DFT results

[r2SCAN+rVV10 with HSE06 band edges] orthorhombic LaScO3 (001)/tetragonal CuInS2 (110) stack, fit 2: barrier height for holes going from LaScO3 to CuInS2 = -2.01 eV, barrier height for electrons going from CuInS2 to LaScO3 = 2.64 eV
[r2SCAN+rVV10 with HSE06 band edges] P3121 Se(10-10) on I-42d CuInS2(101): barrier height for holes going from Se to CuInS2 = -0.260 eV, barrier height for electrons going from CuInS2 to Se = 0.126 eV
[r2SCAN+rVV10 with HSE06 band edges] half-Heusler LiZnN (110)/rhombohedral B (01-12) stack: barrier height for holes going from LiZnN to B = -1.02 eV, barrier height for electrons going from B to LiZnN = -1.18 eV
[DFT-HSE06] tetragonal AlGaAs2 (100) [zincblende (110)]/tetragonal CuInSe2 (110) stack (remark: not checked against measurements): barrier height for holes going from AlGaAs2 to CuInSe2 = 0.03 eV, barrier height for electrons going from CuInSe2 to AlGaAs2 = 1.06 eV
[r2SCAN+rVV10 with HSE06 band edges] Fd-3m La2Hf2O7(110) on F-43m ZnS(110): barrier height for holes going from La2Hf2O7 to ZnS = -1.37 eV, barrier height for electrons going from ZnS to La2Hf2O7 = 1.13 eV
[r2SCAN+rVV10 with HSE06 band edges] orthorhombic Na2PtO2 (011)/tetragonal Cu2HgSiTe4 (103) stack: barrier height for holes going from Na2PtO2 to Cu2HgSiTe4 = -0.0738 eV, barrier height for electrons going from Cu2HgSiTe4 to Na2PtO2 = 2.42 eV
[DFT-HSE06] F-43m CdS(110) on P-4m2 AlInAs2(100) [zincblende (110)] (remark: not checked against measurements): barrier height for holes going from CdS to AlInAs2 = -1.40 eV, barrier height for electrons going from AlInAs2 to CdS = -0.71 eV
[r2SCAN+rVV10 with HSE06 band edges] Pbcm PbO(100) on P63/mmc MoS2(0001): barrier height for holes going from PbO to MoS2 = -0.0545 eV, barrier height for electrons going from MoS2 to PbO = 1.40 eV
[r2SCAN+rVV10 with HSE06 band edges] double perovskite Ca3WO6 (10-1)/cubic antiperovskite Ca3PN (110) stack: barrier height for holes going from Ca3WO6 to Ca3PN = -3.97 eV, barrier height for electrons going from Ca3PN to Ca3WO6 = -0.97 eV
[r2SCAN+rVV10 with HSE06 band edges] Immm RbO(011) on Pnma CuSbS2(001): barrier height for holes going from RbO to CuSbS2 = -0.20 eV, barrier height for electrons going from CuSbS2 to RbO = 1.66 eV
[r2SCAN+rVV10 with HSE06 band edges] cubic BN (110)/cubic GaSb (110) stack: barrier height for holes going from BN to GaSb = -2.90 eV, barrier height for electrons going from GaSb to BN = 2.27 eV
[r2SCAN+rVV10 with HSE06 band edges] Pa-3 MgTe2(100) on P3121 Se(10-10): barrier height for holes going from MgTe2 to Se = -0.0931 eV, barrier height for electrons going from Se to MgTe2 = 0.0743 eV